Computed values

## AgZn6Ga12 in R-3, rhombohedral
DFT (r2SCAN) results
average Bader volume per Ag atom: 20.9 Å³
average Bader volume per Zn atom: 15.9 Å³
average Bader volume per Ga atom: 18.2 Å³

## BaCuTe2S4 in I-42m, tetragonal
DFT (r2SCAN) results
average Bader volume per Ba atom: 25.9 Å³
average Bader volume per Cu atom: 13.6 Å³
average Bader volume per Te atom: 27.5 Å³
average Bader volume per S atom: 25.5 Å³

## Y3Mg4 in I4/mmm, tetragonal
DFT (r2SCAN) results
average Bader volume per Y atom: 25.7 Å³
average Bader volume per Mg atom: 27.5 Å³

## ScIr2Si in Cmcm, orthorhombic
DFT (r2SCAN) results
average Bader volume per Sc atom: 9.8 Å³
average Bader volume per Ir atom: 20.8 Å³
average Bader volume per Si atom: 9.7 Å³

## ScAlSi in P-62m, hexagonal
DFT (r2SCAN) results
average Bader volume per Sc atom: 11.6 Å³
average Bader volume per Al atom: 10.4 Å³
average Bader volume per Si atom: 29.2 Å³

## CaNi5Sn in Pnma, orthorhombic
DFT (r2SCAN) results
average Bader volume per Ca atom: 12.0 Å³
average Bader volume per Ni atom: 13.4 Å³
average Bader volume per Sn atom: 19.4 Å³

## Zr2SiSb3 in P-4m2, tetragonal
DFT (r2SCAN) results
average Bader volume per Zr atom: 15.1 Å³
average Bader volume per Si atom: 20.1 Å³
average Bader volume per Sb atom: 27.6 Å³

## RbReF8 in P4/nmm, tetragonal
DFT (r2SCAN) results
average Bader volume per Rb atom: 25.3 Å³
average Bader volume per Re atom: 7.5 Å³
average Bader volume per F atom: 13.6 Å³

## Na2BeBr4 in Pnma
r²SCAN+rVV10 results
average Bader volume per Na atom: 9.6 Å³
average Bader volume per Be atom: 2.1 Å³
average Bader volume per Br atom: 41.5 Å³

## MgZn4Sn in F-43m, cubic
DFT (r2SCAN) results
average Bader volume per Mg atom: 6.9 Å³
average Bader volume per Zn atom: 17.7 Å³
average Bader volume per Sn atom: 26.4 Å³

## Sr2AuAs in Amm2, orthorhombic
r²SCAN+rVV10 results
average Bader volume per Sr atom: 20.1 Å³
average Bader volume per Au atom: 36.2 Å³
average Bader volume per As atom: 37.1 Å³

## Cu2AgAu9 in P4/mmm, tetragonal
DFT (r2SCAN) results
average Bader volume per Cu atom: 11.5 Å³
average Bader volume per Ag atom: 15.1 Å³
average Bader volume per Au atom: 17.8 Å³

## C16H26Cu2N4O12 in P-1
r²SCAN+rVV10 results
average Bader volume per N atom: 13.2 Å³
average Bader volume per H atom: 4.7 Å³
average Bader volume per Cu atom: 9.2 Å³
average Bader volume per C atom: 8.6 Å³
average Bader volume per O atom: 16.5 Å³

## CaMnO(AsO4) in P2_12_12_1, orthorhombic
r²SCAN+U results
average Bader volume per Ca atom: 12.3 Å³
average Bader volume per Mn atom: 7.9 Å³
average Bader volume per As atom: 7.5 Å³
average Bader volume per O atom: 14.4 Å³

## Sn3AsTe2 in I4/mmm, tetragonal
r²SCAN+rVV10 results
average Bader volume per Sn atom: 24.5 Å³
average Bader volume per As atom: 28.8 Å³
average Bader volume per Te atom: 35.3 Å³

## Ti2PdPtSn2 in Pm
DFT (r2SCAN) results
average Bader volume per Ti atom: 11.4 Å³
average Bader volume per Pd atom: 23.3 Å³
average Bader volume per Pt atom: 26.6 Å³
average Bader volume per Sn atom: 22.6 Å³

## Mn4Co8Al3Ge in R-3m
DFT (r2SCAN) results
average Bader volume per Mn atom: 10.4 Å³
average Bader volume per Co atom: 13.9 Å³
average Bader volume per Al atom: 5.3 Å³
average Bader volume per Ge atom: 13.0 Å³

## Ca5Au5Zn2 in C2/m
DFT (r2SCAN) results
average Bader volume per Ca atom: 14.5 Å³
average Bader volume per Au atom: 34.5 Å³
average Bader volume per Zn atom: 19.3 Å³

## NiPt in Pmc2_1, orthorhombic
DFT (r2SCAN) results
average Bader volume per Ni atom: 10.2 Å³
average Bader volume per Pt atom: 16.2 Å³

## Ag2GeF6 in P2_1/c, monoclinic
DFT (r2SCAN) results
average Bader volume per Ag atom: 18.2 Å³
average Bader volume per Ge atom: 5.4 Å³
average Bader volume per F atom: 13.0 Å³

## Rb2RaTa2O7 in I4/mmm, tetragonal
DFT (r2SCAN) results
average Bader volume per Rb atom: 24.5 Å³
average Bader volume per Ra atom: 22.7 Å³
average Bader volume per Ta atom: 9.3 Å³
average Bader volume per O atom: 13.9 Å³

## LiBi3O4I2 in Amm2, orthorhombic
DFT (r2SCAN) results
average Bader volume per Li atom: 3.9 Å³
average Bader volume per Bi atom: 20.2 Å³
average Bader volume per O atom: 14.8 Å³
average Bader volume per I atom: 43.2 Å³

## La2Zn in I4/mmm, tetragonal
DFT (r2SCAN) results
average Bader volume per La atom: 31.0 Å³
average Bader volume per Zn atom: 29.0 Å³

## Sr6V9O2S22 in P-1, triclinic
DFT (r2SCAN) results
average Bader volume per Sr atom: 18.8 Å³
average Bader volume per V atom: 9.0 Å³
average Bader volume per O atom: 16.2 Å³
average Bader volume per S atom: 26.3 Å³

## Hf3Zr3ZnSb2 in P-62m, hexagonal
DFT (r2SCAN) results
average Bader volume per Hf atom: 18.7 Å³
average Bader volume per Zr atom: 18.1 Å³
average Bader volume per Zn atom: 21.4 Å³
average Bader volume per Sb atom: 30.7 Å³

## Ti4SnSb2 in I-42d, tetragonal
DFT (r2SCAN) results
average Bader volume per Ti atom: 12.6 Å³
average Bader volume per Sn atom: 28.8 Å³
average Bader volume per Sb atom: 29.4 Å³

## NaZnFe2(PO4)3 in P2_12_12_1, orthorhombic
r²SCAN+U results
average Bader volume per Na atom: 8.9 Å³
average Bader volume per Zn atom: 9.3 Å³
average Bader volume per Fe atom: 8.8 Å³
average Bader volume per P atom: 2.8 Å³
average Bader volume per O atom: 15.8 Å³

## V4Mo2Al3 in C2/m, monoclinic
DFT (r2SCAN) results
average Bader volume per V atom: 13.0 Å³
average Bader volume per Mo atom: 21.1 Å³
average Bader volume per Al atom: 12.2 Å³

## KTl3U2Te6 in C2/m, monoclinic
r²SCAN+rVV10 results
average Bader volume per K atom: 21.3 Å³
average Bader volume per Tl atom: 33.1 Å³
average Bader volume per U atom: 23.6 Å³
average Bader volume per Te atom: 44.6 Å³

## Sc3Pt3Al2 in P6_3/mcm, hexagonal
DFT (r2SCAN) results
average Bader volume per Sc atom: 11.6 Å³
average Bader volume per Pt atom: 30.3 Å³
average Bader volume per Al atom: 8.4 Å³

## LiCaSbCl6 in P-31c, trigonal
r²SCAN+rVV10 results
average Bader volume per Li atom: 3.7 Å³
average Bader volume per Ca atom: 13.1 Å³
average Bader volume per Sb atom: 18.6 Å³
average Bader volume per Cl atom: 31.1 Å³

## ScBi in P6_3/mmc, hexagonal
r²SCAN+rVV10 results
average Bader volume per Sc atom: 12.8 Å³
average Bader volume per Bi atom: 41.8 Å³